First-principles data

| Compound | Symmetry | Theory | Result |
|---|---|---|---|
| vacancy-ordered double perovskite Rb2TeCl6 | Fm-3m | PBE | unit cell volume 1172 Å³; number of atoms in the cell 36 |
| hexagonal tungsten molybdenum carbide WMo3C4 | P-6m2 | r2SCAN | volume of the unit cell (8 atoms) 82.86 Å³ |
| monoclinic GaAl2InAs2Sb2 | Cm | PET-MAD-S 1.6 (machine-learned potential) | volume of the unit cell 436.4 Å³; number of formula units Z 2 |
| orthorhombic TiCaO3 | - | rigid-ion Morse (force field) | unit cell volume (20 atoms) 224.7 Å³ |
| Cs | Fm-3m | r2SCAN+D3 | conventional cell volume 484.5 Å³; number of atoms in the cell 4; volume per atom 121.1 Å³ |
| orthorhombic terbium nickel silicide TbNiSi3 | Cmmm | r2SCAN | cell volume V 325.6 Å³; number of formula units Z 4 |
| vivianite (Fe3(PO4)2·8H2O) | - | r2SCAN+U+rVV10 | volume of the unit cell (Z = 2) 596.4 Å³ |
| NaLaCo4O8 | F-43m | r2SCAN | unit cell volume (56 atoms) 607.4 Å³; volume per atom 10.85 Å³ |
| orthorhombic Sc2SeSCl2 | Pmm2 | r2SCAN+rVV10 | conventional cell volume 142.9 Å³; number of formula units Z 1 |
| orthorhombic tantalum germanide TaGe2 | Pnma | PET-MAD-S 1.6 (machine-learned potential) | unit cell volume 200.9 Å³; number of formula units Z 4 |
| rhombohedral thallium yttrium scandium sulfide Tl4Y3ScS8 | R-3m | r2SCAN+rVV10 | cell volume V (hexagonal axes) 1202 Å³; number of atoms in the cell 48; volume per atom 25.04 Å³ |
| monoclinic cesium lithium cerium chloride CsLiCeCl5 | C2/c | r2SCAN+U | volume of the unit cell 1104 Å³; number of formula units Z 4 |
| rhombohedral GeHfO3 | R3m | r2SCAN | unit cell volume (hexagonal axes) 208.7 Å³; number of formula units Z 3 |
| orthorhombic rubidium cobalt titanium fluoride RbCoTiF7 | Cmcm | PBE+U | conventional cell volume (40 atoms) 556.0 Å³ |
| monoclinic GaAl3PBi3 | Cm | HSE12s | volume of the conventional unit cell (16 atoms) 456.5 Å³ |
| triclinic strontium yttrium osmium oxide Sr7Y5Os4O24 | P1 | r2SCAN | volume of the unit cell 545.6 Å³; number of formula units Z 1; volume per atom 13.64 Å³ |
| rhombohedral intermetallic Li15Ba2Al2 | R-3m | r2SCAN+rVV10 | volume of the conventional unit cell (hexagonal axes, Z = 3) 1362 Å³ |
| trigonal SnSi2CGe2 | P3m1 | PBEsol | unit cell volume 229.5 Å³; number of formula units Z 2 |
| K2GeSe3 | P-1 | HSE06+D3 | unit-cell volume 353.2 Å³; number of atoms in the cell 12; volume per atom 29.43 Å³ |
| monoclinic Al2GaInS4Se2 | Cm | r2SCAN+D3(BJ) | cell volume V 441.6 Å³; number of atoms in the cell 20; volume per atom 22.08 Å³ |
| monoclinic Hg3CdSSeTe2 | Cm | Stillinger-Weber (force field) | cell volume 479.2 Å³; number of atoms in the cell 16; volume per atom 29.95 Å³ |
| InGaAlAs3 | P3m1 | PET-OMat-S (machine-learned potential) | unit cell volume 153.6 Å³; number of formula units Z 1; volume per atom 25.61 Å³ |
| Fe5Co2PdNi2 | P4/mmm | PBE | cell volume V (Z = 1) 120.8 Å³ |
| rhombohedral bismuth antimonide BiSb | R3m | PBE+D3 | unit-cell volume (hexagonal axes, Z = 3) 198.7 Å³ |
| tetragonal platinum gallium germanide Pt4GaGe | P4/mmm | HSE12s+SOC | cell volume V (Z = 1) 97.14 Å³; volume per atom 16.19 Å³ |
| trigonal TiAsCl | P3m1 | optB88-vdW | unit cell volume (3 atoms) 65.76 Å³; volume per atom 21.92 Å³ |
| C54 NbSi2 | Fddd | r2SCAN | cell volume (24 atoms) 352.1 Å³ |
| rhombohedral LuCaSeS | R3m | HSE12s | unit cell volume (hexagonal axes, 12 atoms) 268.6 Å³; volume per atom 22.38 Å³ |
| tetragonal Sc2Rb2F4BrCl3 | I4mm | LDA | cell volume V (24 atoms) 530.8 Å³ |
| indium antimonide InSb | - | r2SCAN | cell volume 281.7 Å³; number of formula units Z 4 |
| tetragonal lead cadmium tin telluride Pb2CdSnTe4 | P4mm | PBEsol | unit cell volume (8 atoms) 250.3 Å³; volume per atom 31.29 Å³ |
| tetragonal Cu4Ni20Ta4NaTe4 | I4/mmm | r2SCAN+rVV10 | volume of the unit cell (66 atoms) 960.3 Å³ |